{"compound": "Bi3PSe3", "space_group": "P2_1/m, no. 11", "method": "r2SCAN+rVV10", "field gradient Vzz (P) [×10²¹ V/m²]": -1.67, "field gradient's asymmetry (P)": 0.99}
{"compound": "Rb3NbPo2Se2", "space_group": "Fmm2", "method": "r2SCAN+rVV10", "field gradient Vzz (Nb) [×10²¹ V/m²]": -2.15, "field gradient's asymmetry (Nb)": 0.16, "quadrupole coupling size (Nb) [MHz]": 16.6, "highest NQR line (Nb) [MHz]": 2.77, "field gradient Vzz (Po) [×10²¹ V/m²]": -19.3, "field gradient's asymmetry (Po)": 0.94}
{"compound": "Co3Ta2", "space_group": "Fdd2, no. 43", "method": "r²SCAN", "field gradient Vzz (Ta) [×10²¹ V/m²]": -9.26, "field gradient's asymmetry (Ta)": 0.98, "quadrupole coupling size (Ta) [MHz]": 710, "highest NQR line (Ta) [MHz]": 136}
{"compound": "TlFrI2", "space_group": "R-3m, no. 166", "method": "r2SCAN+rVV10", "field gradient Vzz (Fr) [×10²¹ V/m²]": -9.78, "field gradient's asymmetry (Fr)": 0.00, "field gradient Vzz (Tl) [×10²¹ V/m²]": 2.52, "field gradient's asymmetry (Tl)": 0.00, "field gradient Vzz (I) [×10²¹ V/m²]": -0.34, "field gradient's asymmetry (I)": 0.00}
{"compound": "ZnMnLa2C", "space_group": "P4/mmm, no. 123", "method": "r²SCAN", "field gradient Vzz (La) [×10²¹ V/m²]": -31.3, "field gradient's asymmetry (La)": 0.02, "quadrupole coupling size (La) [MHz]": 156, "highest NQR line (La) [MHz]": 33.5, "field gradient Vzz (Mn) [×10²¹ V/m²]": -19.5, "field gradient's asymmetry (Mn)": 0.00}
{"compound": "RuCePO", "space_group": "P4/nmm, no. 129", "method": "r²SCAN", "field gradient Vzz (O) [×10²¹ V/m²]": 0.24, "field gradient's asymmetry (O)": 0.00, "quadrupole coupling size (O) [MHz]": 0.149, "highest NQR line (O) [MHz]": 0.045}
{"compound": "In2TiSc5", "space_group": "Amm2, no. 38", "method": "r²SCAN", "field gradient Vzz (Ti) [×10²¹ V/m²]": 0.87, "field gradient's asymmetry (Ti)": 0.31, "quadrupole coupling size (Ti) [MHz]": 5.19, "highest NQR line (Ti) [MHz]": 1.10}
{"compound": "ZnCa4", "space_group": "P-42_1c, no. 114", "method": "r²SCAN", "field gradient Vzz (Ca) [×10²¹ V/m²]": -2.09, "field gradient's asymmetry (Ca)": 0.15, "quadrupole coupling size (Ca) [MHz]": 2.07, "highest NQR line (Ca) [MHz]": 0.442, "field gradient Vzz (Zn) [×10²¹ V/m²]": -0.79, "field gradient's asymmetry (Zn)": 0.00}
{"compound": "alpha-BaSnP2O8", "method": "r²SCAN", "field gradient Vzz (Ba) [×10²¹ V/m²]": -12.7, "field gradient's asymmetry (Ba)": 0.07, "quadrupole coupling size (Ba) [MHz]": 72.3, "highest NQR line (Ba) [MHz]": 36.2, "field gradient Vzz (Sn) [×10²¹ V/m²]": -3.57, "field gradient's asymmetry (Sn)": 0.08}
{"compound": "Sn4Pt3ScLa2", "space_group": "P-4m2, no. 115", "method": "r²SCAN", "field gradient Vzz (La) [×10²¹ V/m²]": 7.30, "field gradient's asymmetry (La)": 0.53, "quadrupole coupling size (La) [MHz]": 36.3, "highest NQR line (La) [MHz]": 7.56, "field gradient Vzz (Sc) [×10²¹ V/m²]": -0.49, "field gradient's asymmetry (Sc)": 0.00}
{"compound": "CuYLaSi3", "space_group": "Fmmm, no. 69", "method": "r²SCAN", "field gradient Vzz (Cu) [×10²¹ V/m²]": 0.81, "field gradient's asymmetry (Cu)": 0.35, "quadrupole coupling size (Cu) [MHz]": 4.30, "highest NQR line (Cu) [MHz]": 2.19}
{"compound": "VRuAs", "space_group": "Pnma", "method": "r²SCAN", "field gradient Vzz (V) [×10²¹ V/m²]": 2.33, "field gradient's asymmetry (V)": 0.77, "quadrupole coupling size (V) [MHz]": 2.92, "highest NQR line (V) [MHz]": 0.587, "field gradient Vzz (Ru) [×10²¹ V/m²]": -2.44, "field gradient's asymmetry (Ru)": 0.11}
{"compound": "MnAu2(CN)8·8H2O", "space_group": "P-1", "method": "r2SCAN+rVV10", "field gradient Vzz (Mn) [×10²¹ V/m²]": -1.46, "quadrupole coupling size (Mn) [MHz]": 11.6, "highest NQR line (Mn) [MHz]": 3.42}
{"compound": "C8H12CuN18O6", "space_group": "P-1, no. 2", "method": "r2SCAN+rVV10", "field gradient Vzz (Cu) [×10²¹ V/m²]": -13.2, "field gradient's asymmetry (Cu)": 0.14, "quadrupole coupling size (Cu) [MHz]": 70.4, "highest NQR line (Cu) [MHz]": 35.3}
{"compound": "RhZnY2O6", "space_group": "P2_1/c, no. 14", "method": "r²SCAN", "field gradient Vzz (Rh) [×10²¹ V/m²]": -16.9, "field gradient's asymmetry (Rh)": 0.17}
{"compound": "C12H8F2N2", "space_group": "P2_1/c, no. 14", "method": "r2SCAN+rVV10", "field gradient Vzz (N) [×10²¹ V/m²]": -10.6, "field gradient's asymmetry (N)": 0.31, "quadrupole coupling size (N) [MHz]": 5.24, "highest NQR line (N) [MHz]": 4.34, "field gradient Vzz (F) [×10²¹ V/m²]": 26.9, "field gradient's asymmetry (F)": 0.20}
{"compound": "V3O2Te4", "space_group": "C2/m, no. 12", "method": "r2SCAN+rVV10", "field gradient Vzz (O) [×10²¹ V/m²]": -0.85, "field gradient's asymmetry (O)": 0.19, "quadrupole coupling size (O) [MHz]": 0.528, "highest NQR line (O) [MHz]": 0.157}
{"compound": "Al5Co4Nb", "space_group": "P4/mmm, no. 123", "method": "r²SCAN", "field gradient Vzz (Nb) [×10²¹ V/m²]": 5.63, "field gradient's asymmetry (Nb)": 0.03, "quadrupole coupling size (Nb) [MHz]": 43.6, "highest NQR line (Nb) [MHz]": 7.27}
{"compound": "Cu2MgSi2", "space_group": "I4/mmm, no. 139", "method": "r²SCAN", "field gradient Vzz (Mg) [×10²¹ V/m²]": 0.31, "field gradient's asymmetry (Mg)": 0.00, "quadrupole coupling size (Mg) [MHz]": 1.48, "highest NQR line (Mg) [MHz]": 0.445, "field gradient Vzz (Cu) [×10²¹ V/m²]": 0.24, "field gradient's asymmetry (Cu)": 0.00}
{"compound": "Sn2InMg3", "space_group": "C2/c, no. 15", "method": "r²SCAN", "field gradient Vzz (In) [×10²¹ V/m²]": -8.45, "field gradient's asymmetry (In)": 0.61, "quadrupole coupling size (In) [MHz]": 158, "highest NQR line (In) [MHz]": 25.5, "field gradient Vzz (Sn) [×10²¹ V/m²]": 14.9, "field gradient's asymmetry (Sn)": 0.20}
{"compound": "ZrP2Se6", "space_group": "P4_2/m, no. 84", "method": "r2SCAN+rVV10", "field gradient Vzz (Zr) [×10²¹ V/m²]": 7.26, "field gradient's asymmetry (Zr)": 0.00, "quadrupole coupling size (Zr) [MHz]": 30.9, "highest NQR line (Zr) [MHz]": 9.27, "field gradient Vzz (P) [×10²¹ V/m²]": 1.15, "field gradient's asymmetry (P)": 0.24}
{"compound": "ordered BaIn0.5Ga1.5Ge2", "space_group": "P-4m2, no. 115", "method": "r²SCAN", "field gradient Vzz (Ba) [×10²¹ V/m²]": 0.56, "field gradient's asymmetry (Ba)": 0.80, "quadrupole coupling size (Ba) [MHz]": 3.20, "highest NQR line (Ba) [MHz]": 1.76, "field gradient Vzz (In) [×10²¹ V/m²]": -5.38, "field gradient's asymmetry (In)": 0.00}
{"compound": "ZnTbPO", "space_group": "R-3m, no. 166", "method": "r²SCAN", "field gradient Vzz (O) [×10²¹ V/m²]": -1.76, "field gradient's asymmetry (O)": 0.00, "quadrupole coupling size (O) [MHz]": 1.09, "highest NQR line (O) [MHz]": 0.327}
{"compound": "β-NaOH·4H2O", "method": "r2SCAN+rVV10", "field gradient Vzz (Na) [×10²¹ V/m²]": 0.44, "field gradient's asymmetry (Na)": 0.78, "quadrupole coupling size (Na) [MHz]": 1.11, "highest NQR line (Na) [MHz]": 0.609}
{"compound": "Ga4NiCo3", "space_group": "P4/mmm, no. 123", "method": "r²SCAN", "field gradient Vzz (Ni) [×10²¹ V/m²]": -0.63, "field gradient's asymmetry (Ni)": 0.60, "quadrupole coupling size (Ni) [MHz]": 2.46, "highest NQR line (Ni) [MHz]": 1.30}
{"compound": "TaLuRa2O6", "space_group": "Fm-3m, no. 225", "method": "r²SCAN", "field gradient Vzz (Ra) [×10²¹ V/m²]": 0.00, "field gradient Vzz (Lu) [×10²¹ V/m²]": 0.00, "field gradient Vzz (Ta) [×10²¹ V/m²]": 0.00, "field gradient Vzz (O) [×10²¹ V/m²]": 0.54, "field gradient's asymmetry (O)": 0.00, "quadrupole coupling size (O) [MHz]": 0.334}
{"compound": "C6H4BrNO2", "space_group": "P2_1/c, no. 14", "method": "r2SCAN+rVV10", "field gradient Vzz (N) [×10²¹ V/m²]": -8.00, "field gradient's asymmetry (N)": 0.05, "quadrupole coupling size (N) [MHz]": 3.95, "highest NQR line (N) [MHz]": 3.01, "field gradient Vzz (Br) [×10²¹ V/m²]": 78.8, "field gradient's asymmetry (Br)": 0.22}
{"compound": "AcSCl", "space_group": "P2_1/c, no. 14", "method": "r2SCAN+rVV10", "field gradient Vzz (Cl) [×10²¹ V/m²]": -3.31, "field gradient's asymmetry (Cl)": 0.85, "quadrupole coupling size (Cl) [MHz]": 6.55, "highest NQR line (Cl) [MHz]": 3.64}
{"compound": "BaRbF6", "space_group": "Pm-3, no. 200", "method": "r²SCAN", "field gradient Vzz (Rb) [×10²¹ V/m²]": 0.00, "field gradient Vzz (Ba) [×10²¹ V/m²]": 0.00, "field gradient Vzz (F) [×10²¹ V/m²]": 25.3, "field gradient's asymmetry (F)": 0.08}
{"compound": "K2GeTe5", "space_group": "I4/mcm, no. 140", "method": "r2SCAN+rVV10", "field gradient Vzz (Ge) [×10²¹ V/m²]": -1.89, "field gradient's asymmetry (Ge)": 0.00, "quadrupole coupling size (Ge) [MHz]": 8.98, "highest NQR line (Ge) [MHz]": 1.50}
{"compound": "Ag5Ca3F12", "space_group": "P-62m, no. 189", "method": "r²SCAN", "field gradient Vzz (Ca) [×10²¹ V/m²]": 3.71, "field gradient's asymmetry (Ca)": 0.11, "quadrupole coupling size (Ca) [MHz]": 3.66, "highest NQR line (Ca) [MHz]": 0.783}
{"compound": "PdBa2H6", "space_group": "Cmce, no. 64", "method": "r²SCAN", "field gradient Vzz (Ba) [×10²¹ V/m²]": 0.82, "field gradient's asymmetry (Ba)": 0.17, "quadrupole coupling size (Ba) [MHz]": 4.69, "highest NQR line (Ba) [MHz]": 2.35}